Compound; Symmetry; System; Method; Remark; Result
Ti5Ge3; P63/mcm; Ti diffusion via vacancies, path: the easiest; r²SCAN on a learned potential's paths; -; barrier height for migration 1.71 eV
GeO2; -; Na_{i} diffusion, rutile, q = +1; DFT (r2SCAN); this method missed its lab check; ΔE_m ([0 0 1] direction) 0.23 eV
Y2O3; -; Y diffusion via vacancies, bixbyite, q = -3; DFT (r2SCAN); not checked against measurements; 1NN hop barrier (d = 3.52 Å) 3.00 eV
HfO2; P21/c; diffusion of Hf-site Sn via Hf vacancies, monoclinic, q = -4; hybrid DFT (HSE06); -; "barrier to migration in the [0 0 1] direction 2.76 eV; highest saddle-point energy for solute jumps 2.76 eV"
BAs; F-43m; Si_{i} diffusion, zinc-blende, q = 0; hybrid DFT (HSE06); -; migration barrier in all three dimensions 1.90 eV
ZnO; -; Hf_{i} diffusion, wurtzite, q = +4; hybrid DFT (HSE06); this method missed its lab check; ΔE_m for migration in the (0 0 1) plane 1.94 eV
GaAs; F-43m; Mo_{i} diffusion, zinc-blende, q = +2, unpaired electrons: 2; hybrid DFT (HSE06); "If the spin changes on the way, to 4 unpaired electrons, the barrier in r2SCAN could be as low as 1.17 eV; If the spin changes on the way, to 4 unpaired electrons, the barrier in HSE06 could be as low as 1.20 eV"; migration barrier in all three dimensions 1.53 eV
TiO2; -; O migration by the vacancy mechanism, anatase, charge +2; RPA+ on HSE06's orbitals; not checked against measurements; activation energy for one hop over the second-shortest distance (2.79 Å) 1.37 eV
HfSiO4; I41/amd; Mo_{i} diffusion, zircon-type, q = +2, unpaired electrons: 2; hybrid DFT (HSE06); -; barrier to migration in the [0 0 1] direction 1.13 eV
MoS2; P63/mmc; Si migration by the interstitial mechanism, bulk 2H, charge +2; DFT (r2SCAN); -; "ΔE_m for migration in the (0 0 1) plane 1.31 eV; upper-bound estimate of the three-dimensional migration energy barrier 4.06 eV"
Mo; Im-3m; diffusion of Mo-site Ru via Mo vacancies, bcc; DFT (r2SCAN); -; "migration barrier in all three dimensions 1.34 eV; highest saddle-point energy for solute jumps 1.23 eV; E_a for diffusion 3.99 eV; energy of vacancy formation 3.07 eV; solute-vacancy binding energy (positive = attractive) 0.42 eV"
rock-salt BaSe; Fm-3m; Se migration by the vacancy mechanism, charge: -2, path: the easiest; HSE06 on a learned potential's paths; -; barrier height for migration 1.50 eV
Ga2O3; -; Co_{i} diffusion, β-phase, q = +3; RPA+ on r²SCAN's orbitals; "r2SCAN's barrier changed by -0.31 eV from the smaller supercell to the larger, so it may not be converged in the cell's size; At the highest saddle the closed shell isn't the lowest electronic state; If the spin changes on the way, to 4 unpaired electrons, the barrier in r2SCAN in the smaller cell could be as low as 1.05 eV; In r2SCAN, in the smaller cell, this record's own spin lies at only 0.96 eV at the highest saddle of the path with 4 unpaired electrons; If the spin changes on the way, to 2 unpaired electrons, the barrier in r2SCAN could be as low as 0.83 eV; If the spin changes on the way, to 2 unpaired electrons, the barrier in HSE06 could be as low as 0.78 eV; In r2SCAN, in the smaller cell, this record's own spin lies at only 0.80 eV at the highest saddle of the path with 2 unpaired electrons; this method missed its lab check"; ΔE_m ([0 1 0] direction) 1.74 eV
Al2O3; -; O diffusion via vacancies, θ-phase, q = +2; RPA+ on HSE06's orbitals; not checked against measurements; activation barrier for one jump of 2.70 Å (third-shortest jump length) 2.74 eV
In2O3; -; Ge migration by the interstitial mechanism, bixbyite, charge +2; CCSD(T) embedded in RPA+; this method missed its lab check; migration energy for three-dimensional diffusion 0.88 eV
CaF2; Fm-3m; Si_{i} diffusion, fluorite-type, q = +4; DFT (r2SCAN); "8 of the search's elastic bands or relaxations gave no result, which could hide a lower path; r2SCAN's barrier changed by -0.53 eV from the smaller supercell to the larger, so it may not be converged in the cell's size; Not every hop of the path was converged in the final supercell; The lowest form's or the saddle's largest moves, in the smaller cell and then in HSE06, add up to over 0.8 Å, so HSE06's value is less sure"; migration barrier in all three dimensions 1.82 eV
SnO2; P42/mnm; Cu migration by the interstitial mechanism, rutile, charge +2, unpaired electrons: 1; hybrid DFT (HSE06); -; barrier to migration in the [0 0 1] direction 0.29 eV
YOF; R-3m; Be_{i} diffusion, rhombohedral, q = +2; hybrid DFT (HSE06); -; ΔE_m for migration in the (0 0 1) plane 0.71 eV
GaN; -; Pd migration by the interstitial mechanism, wurtzite, charge 0; hybrid DFT (HSE06); this method missed its lab check; ΔE_m for migration in the (0 0 1) plane 0.61 eV
SiC; -; diffusion of C-site N via C vacancies, 4H, q = +2, unpaired electrons: 1; RPA+ on r²SCAN's orbitals; "The program warned of lost_moment; this method missed its lab check"; ΔE_m for migration in the (0 0 1) plane 4.35 eV
ZrO2; -; Ti_{i} diffusion, monoclinic, q = +2; hybrid DFT (HSE06); "If the spin changes on the way, to 2 unpaired electrons, the barrier in HSE06 could be as low as 2.35 eV; this method missed its lab check"; ΔE_m ([1 0 1] direction) 2.52 eV
ZnTe; F-43m; Ti_{i} diffusion, zinc-blende, q = +2, unpaired electrons: 2; DFT (r2SCAN); -; migration barrier in all three dimensions 1.28 eV
SnO; P4/nmm; Ag_{i} diffusion, tetragonal, q = +1; DFT (r2SCAN); -; "ΔE_m for migration in the (0 0 1) plane 0.41 eV; upper-bound estimate of the three-dimensional migration energy barrier 2.53 eV"
TaC; Fm-3m; Ni migration by the vacancy mechanism, rock-salt, on Ta's site, paired with a vacancy of Ta; DFT (r2SCAN); -; "migration barrier in all three dimensions 3.71 eV; highest saddle-point energy for solute jumps 0.42 eV"
SiO2; P3221; Ca migration by the interstitial mechanism, α-quartz, charge +2; hybrid DFT (HSE06); -; barrier to migration in the [0 0 1] direction 0.30 eV
GaP; -; B migration by the interstitial mechanism, zinc-blende, charge +1; RPA+ on HSE06's orbitals; -; migration energy for three-dimensional diffusion 0.83 eV
antifluorite Mg2Ge; Fm-3m; Mg diffusion via vacancies, ion charge: 2, path: the easiest; r²SCAN on a learned potential's paths; -; barrier height for migration 0.51 eV
CdTe; F-43m; Cr_{i} diffusion, zinc-blende, q = +1, unpaired electrons: 5; hybrid DFT (HSE06); The lowest form's or the saddle's largest moves, in the smaller cell and then in HSE06, add up to over 0.8 Å, so HSE06's value is less sure; migration barrier in all three dimensions 0.24 eV
tetragonal LaVO4; I41/amd; La migration by the interstitial mechanism, charge: 3, path: the easiest; HSE06 on a learned potential's paths; -; barrier height for migration 0.07 eV
NiMg7O8; P4/mmm; O diffusion via vacancies, ion charge: -2, path: the easiest; HSE06 on a learned potential's paths; -; barrier height for migration 2.39 eV
ZnS; F-43m; Ag_{i} diffusion, zinc-blende, q = +1; DFT (r2SCAN); -; migration barrier in all three dimensions 0.27 eV
GaSb; F-43m; Hf_{i} diffusion, zinc-blende, q = +1, unpaired electrons: 3; DFT (r2SCAN); If the spin changes on the way, to 1 unpaired electrons, the barrier in r2SCAN could be as low as 1.19 eV; migration barrier in all three dimensions 1.57 eV